First-principles data

HSE06 predicts that interstitial Co in amorphous SiO2 (mean over sites) (remark: this method failed its lab check; a learned potential made the glass; HSE06 spreads holes too much in silica) has a trap level E_t − E_v (+2/+1) of 2.37 eV, a trap depth E_c − E_t (+2/+1) of 5.12 eV, a trap level E_t − E_v (+1/0) of 5.37 eV and a donor ionization energy (+1/0) of 2.13 eV.
r2SCAN predicts that Cl on C's site next to P on C's site in 4H-SiC (P63mc) (remark: Cl_C–P_C(+4) may not be converged) has a trap level E_t − E_v (+4/+3) of 0.85 eV.
r2SCAN with HSE06 band edges predicts that a P substitutional on Si in orthorhombic SiSr2 (remark: further charges may be stable) has a trap level E_t − E_v (+1/0) of 0.81 eV and a donor ionization energy (+1/0) of 0.01 eV.
r2SCAN+rVV10 with HSE06 band edges predicts that the C vacancy in C10Cl8 (P2_1/c, #14) (4e Wyckoff site, (x, y, z) = (0.34, 0.06, 0.3)) has an acceptor ionization energy (0/-1) of 1.27 eV and a trap depth E_c − E_t (0/-1) of 1.64 eV.
r2SCAN with HSE06 band edges predicts that a Ni substitutional on Sn in Ca2O4Sn (Pbam, #55) (remark: further charges may be stable) has a trap level E_t − E_v (+2/+1) of 0.24 eV, a trap depth E_c − E_t (+2/+1) of 4.26 eV, a trap level E_t − E_v (+1/0) of 0.73 eV, a donor ionization energy (+1/0) of 3.76 eV, an acceptor ionization energy (0/-1) of 2.26 eV and a trap depth E_c − E_t (0/-1) of 2.24 eV.
r2SCAN+rVV10 with HSE06 band edges predicts that As on Ge's site in Sc2GeSe4 (Fd-3m) (remark: further charges may be stable) has a trap level E_t − E_v (+1/-1) of 0.29 eV and a trap depth E_c − E_t (+1/-1) of 0.96 eV.
r2SCAN with HSE06 band edges predicts that a N substitutional on O in CsNaO3Ti (Cmcm, #63) (8e Wyckoff site, (x, y, z) = (0.29, 0, 0)) has a trap level E_t − E_v (+2/+1) of 1.22 eV, a trap depth E_c − E_t (+2/+1) of 3.94 eV, a trap level E_t − E_v (+1/0) of 1.72 eV, a donor ionization energy (+1/0) of 3.44 eV, an acceptor ionization energy (0/-1) of 2.23 eV and a trap depth E_c − E_t (0/-1) of 2.94 eV.
HSE06 predicts that the O vacancy in BaLa2O5Zn (I4/mcm, #140) (Wyck. 4c, x/a = 0, y/b = 0, z/c = 0) (remark: further charges may be stable) has a trap level E_t − E_v (+2/0) of 3.03 eV and a trap depth E_c − E_t (+2/0) of 1.63 eV.
HSE06 predicts that the Se vacancy in AgRbSe4 (P2_12_12_1, #19) (Wyckoff site 4a, x = 0.13, y = 0.68, z = 0.62) (remark: further charges may be stable) has a trap level E_t − E_v (0/-2) of 1.78 eV and a trap depth E_c − E_t (0/-2) of 0.16 eV.
HSE06 predicts that Si on O's site in amorphous Hf2Si2O5N2 (mean over sites) (remark: this method failed its lab check in oxides; a learned potential made the glass) has a trap level E_t − E_v (+2/-1) of 2.94 eV and a trap depth E_c − E_t (+2/-1) of 1.45 eV.
r2SCAN+rVV10 with HSE06 band edges predicts that a La substitutional on Hg in Cd2HgS3 (Cc, #9) (remark: further charges may be stable) has a trap level E_t − E_v (+1/0) of 1.51 eV and a donor ionization energy (+1/0) of 0.01 eV.
r2SCAN with HSE06 band edges predicts that Sb on Se's site in Cu3PSe4 (Pmn21) (site 4b at 0.24 0.66 0.62) has an acceptor ionization energy (0/-1) of 0.18 eV and a trap depth E_c − E_t (0/-1) of 0.88 eV.
PBE0 gives a La substitutional on Al neighboring a F substitutional on O in α-Al2O3 (R-3c, #167) (remark: the host may rearrange around F_O–La_Al(+3)) a trap level E_t − E_v (+3/+2) of 0.41 eV.
r2SCAN+rVV10 with HSE06 band edges predicts that Mg vacancy in MgHg3Te4 (P-43m) (remark: further charges may be stable) has a trap level E_t − E_v (+2/0) of 0.10 eV, a trap depth E_c − E_t (+2/0) of 0.67 eV, a trap level E_t − E_v (0/-2) of 0.28 eV and a trap depth E_c − E_t (0/-2) of 0.49 eV.
r2SCAN+rVV10 with HSE06 band edges gives the Te vacancy in SeTe (P1, #1) (Wyckoff site 1a, x = 0, y = 0, z = 0) (remark: further charges may be stable) a trap level E_t − E_v (+2/0) of 0.10 eV, a trap depth E_c − E_t (+2/0) of 0.92 eV, a trap level E_t − E_v (0/-2) of 0.23 eV and a trap depth E_c − E_t (0/-2) of 0.78 eV.
r2SCAN with HSE06 band edges predicts that O vacancy in BaAl4O7 (Pnma) (site 8d at 0.11 0.61 0.65) (remark: further charges may be stable) has a trap level E_t − E_v (+2/0) of 3.91 eV and a trap depth E_c − E_t (+2/0) of 2.12 eV.
r2SCAN+rVV10 with HSE06 band edges predicts that an I substitutional on Se in GePRb3Se7 (P-1, #2) (2i site at (0.47, 0.48, 0.7)) has a trap level E_t − E_v (+1/0) of 1.03 eV, a donor ionization energy (+1/0) of 1.47 eV, an acceptor ionization energy (0/-1) of 1.34 eV and a trap depth E_c − E_t (0/-1) of 1.16 eV.
DD-RSH-CAM gives the O vacancy in AlNOZn (Pmc2_1, #26) (remark: further charges may be stable) a trap level E_t − E_v (+2/+1) of 2.05 eV, a trap depth E_c − E_t (+2/+1) of 2.41 eV, a trap level E_t − E_v (+1/0) of 2.12 eV and a donor ionization energy (+1/0) of 2.34 eV.
DD-RSH-CAM gives Nb on Zr's site in Ba2Zr7O16 (R-3) (site 3a at 0 0 0) a trap level E_t − E_v (+1/0) of 4.78 eV, a donor ionization energy (+1/0) of 1.71 eV, an acceptor ionization energy (0/-1) of 5.30 eV, a trap depth E_c − E_t (0/-1) of 1.19 eV, a trap level E_t − E_v (-1/-2) of 6.00 eV and a trap depth E_c − E_t (-1/-2) of 0.49 eV.
r2SCAN with HSE06 band edges gives a Se substitutional on P in CaP (P-62m, #189) (4h site at (1/3, 2/3, 0.2)) (remark: further charges may be stable) an acceptor ionization energy (0/-1) of 0.20 eV and a trap depth E_c − E_t (0/-1) of 0.80 eV.
HSE06 gives a Ho substitutional on Cd in chalcopyrite As2CdSn (I-42d, #122) (remark: 4f levels left out) a trap level E_t − E_v (+1/0) of 0.28 eV and a donor ionization energy (+1/0) of 0.00 eV.
HSE06 predicts that Al on Y's site in amorphous Y2O3 (mean over sites) (remark: this method failed its lab check; a learned potential made the glass; the carrier often lies away from the defect) has a trap level E_t − E_v (+1/0) of 0.91 eV, a donor ionization energy (+1/0) of 4.29 eV, an acceptor ionization energy (0/-1) of 4.80 eV and a trap depth E_c − E_t (0/-1) of 0.39 eV.
DD-RSH-CAM gives a B substitutional on O in tetragonal perovskite BaO3Ti (Wyck. 2c, x/a = 0.5, y/b = 0, z/c = 0.52) (remark: By its imaginary polar vibration the perfect crystal would distort at 0 K, and these numbers are for the undistorted form) a trap level E_t − E_v (-2/-3) of 4.12 eV and a trap depth E_c − E_t (-2/-3) of 0.22 eV.
HSE06 predicts that a P substitutional on S in Bi3In4S10 (P-1, #2) (2i site at (0.37, 0.52, 0.9)) has a trap level E_t − E_v (+3/-1) of 0.59 eV and a trap depth E_c − E_t (+3/-1) of 0.99 eV.
r2SCAN+rVV10 with HSE06 band edges predicts that O on Br's site in CuAlBr4 (P-42c) has a trap level E_t − E_v (+1/0) of 0.37 eV, a donor ionization energy (+1/0) of 3.61 eV, an acceptor ionization energy (0/-1) of 1.63 eV and a trap depth E_c − E_t (0/-1) of 2.36 eV.
r2SCAN with HSE06 band edges predicts that a Ti substitutional on Ta in M-type LuO4Ta (C2/c, #15) has an acceptor ionization energy (0/-1) of 1.03 eV, a trap depth E_c − E_t (0/-1) of 4.69 eV, a trap level E_t − E_v (-1/-2) of 5.18 eV and a trap depth E_c − E_t (-1/-2) of 0.53 eV.
HSE06 predicts that F on O's site in RbNdMo2O8 (Pbcn) (site 8d at 0.23 0.41 0.68) (remark: 4f levels left out) has a trap level E_t − E_v (+1/0) of 3.83 eV and a donor ionization energy (+1/0) of 1.30 eV.
HSE06 gives a Mg substitutional on In in CrVO4-type InO4P (remark: further charges may be stable) an acceptor ionization energy (0/-1) of 0.64 eV and a trap depth E_c − E_t (0/-1) of 3.83 eV.
HSE06 gives the Ga vacancy in cubic GaN an acceptor ionization energy (0/-1) of 1.56 eV, a trap depth E_c − E_t (0/-1) of 1.44 eV, a trap level E_t − E_v (-1/-2) of 2.14 eV, a trap depth E_c − E_t (-1/-2) of 0.86 eV, a trap level E_t − E_v (-2/-3) of 2.64 eV and a trap depth E_c − E_t (-2/-3) of 0.37 eV.
HSE06 predicts that a C substitutional on O in baddeleyite (O2Zr) (4e Wyckoff site, (x, y, z) = (0.05, 0.76, 0.02)) has a trap level E_t − E_v (+4/+3) of 2.49 eV, a trap depth E_c − E_t (+4/+3) of 2.72 eV, a trap level E_t − E_v (+1/0) of 2.85 eV, a donor ionization energy (+1/0) of 2.35 eV, a trap level E_t − E_v (0/-2) of 2.92 eV and a trap depth E_c − E_t (0/-2) of 2.29 eV.
HSE06 predicts that a S self-interstitial in S3Sb2 (C2/m, #12) (remark: further charges may be stable) has a trap level E_t − E_v (+2/0) of 0.71 eV, a trap depth E_c − E_t (+2/0) of 1.05 eV, a trap level E_t − E_v (0/-2) of 0.81 eV and a trap depth E_c − E_t (0/-2) of 0.96 eV.
r2SCAN+rVV10 with HSE06 band edges predicts that a vanadium substitutional on Sn in Ag2SeSnTe2 (Cmc2_1, #36) has an acceptor ionization energy (0/-1) of 0.49 eV and a trap depth E_c − E_t (0/-1) of 0.04 eV.